| Formula | Space group | Case | Functional | Remark | Result |
|---|---|---|---|---|---|
| CaBe2Ge2-type SrPd$_2$Sb$_2$ | - | (100) facet, terminated by SrPd$_2$Sb$_2$ over SrPd$_2$Sb$_2$ | r²SCAN | - | outward displacement of the outermost Sr atoms relative to the slab centre -0.17 Å; outward displacement of the outermost Sb atoms relative to the slab centre 0.19 Å |
| non-crystalline Y$_{36}$Si$_{7.4}$O$_{32.3}$N$_{24.3}$ | - | - | r2SCAN+rVV10 | a learned potential made the glass | harmonic specific heat at 500 K 0.523 kJ/(kg K); harmonic specific heat at 600 K 0.540 kJ/(kg K) |
| BiMo$_2$O$_7$(O$_3$) | P2$_1$/m | - | r2SCAN+rVV10 | - | in-plane hole effective mass 18 m_e; hole DOS effective mass 9.8 m_e; effective density of states for holes at T = 300 K 7.8e+20 per cm³; energy offset ΔE to the next same-spin valence band 0.00 eV; absolute energy difference between the majority- and minority-spin VBMs 0.80 eV |
| CaZrGe$_2$O$_7$ | C2 | holes | r2SCAN with spin–orbit coupling | - | thermoelectric power (TEP) at 300 K with doping of 1e+18 per cubic centimetre 688 uV/K; thermoelectric power (TEP) at 300 K with doping of 1e+19 per cubic centimetre 490 uV/K; thermoelectric power (TEP) at 300 K with doping of 1e+20 per cubic centimetre 296 uV/K; thermoelectric power (TEP) at 300 K with doping of 1e+21 per cubic centimetre 134 uV/K |
| ReTeSeCl$_4$ | I$\bar{4}$ | - | r2SCAN+rVV10 | - | calculated direct band gap with SOC 2.31 eV |
| Hg2GeTe4 | I-4 | start: r²SCAN, carriers: electrons | G0W0@r2SCAN, with spin-orbit coupling where it matters, averaged at 300 K, over all directions | - | G0W0 avg. electron mass m* 0.09 m_e |
| Fe$_4$ZnGaC$_2$ | P$\bar{6}$m2 | - | r²SCAN | - | (ρλ)_max (worst transport axis) 450 ×10⁻¹⁶ Ω m² |
| monoclinic silicon monoarsenide | C2/m | - | r2SCAN+rVV10 with HSE06 band edges | - | p-type Fermi-level pinning energy relative to the valence band maximum -0.58 eV; n-type doping limit below the CBM -0.33 eV |
| ScNbCo$_2$ | P4/mmm | - | PBEsol+DMFT | - | highest long-lived on-site d-electron moment in the paramagnetic (PM) phase 0.462 μB; largest instantaneous d-shell magnetic moment 1.749 μB; quasiparticle mass enhancement 1.662 |
| PSiF$_7$ | P$\bar{1}$ | - | GW (G0W0@PBEsol) | - | calculated E$_{gap}$ 7.20 eV |
| Ca$_5$AgO$_6$ | C2/m | - | r²SCAN | - | nearest-neighbour Ca–O distance 2.29 Å; nearest-neighbour Ag–O distance 2.33 Å |
| c-BN(001)/Ti$_3$AlC$_2$ interface | - | - | r²SCAN | - | areal energy density of the interface 0.37 J/m2 |
| α-tungsten silicide | - | dilute B-for-Si substitution ($\mathrm{B_{Si}}$) | r²SCAN | - | dissolution enthalpy under solute-saturated conditions 1.57 eV; solute relaxation volume -5.2 Å³ per solute atom |
| HfZrMoTiO$_8$ | P222 | +1.6% uniaxial strain along [010], other dimensions held | vdW-DF-cx | - | magnetic moment per atom 0.17 μB per atom |
| FeCo$_8$Ni$_3$ | P$\bar{3}$1m | (10$\bar{1}$0) facet, 3.7 Å film | optB88-vdW | - | work function Φ 4.16 eV |
| Y2Pd7Al12 | P-6 | - | r²SCAN | - | real permittivity ε′ at 633 nm -2.1; absorptive part ε$_2$ of the complex permittivity for 633 nm light 19 |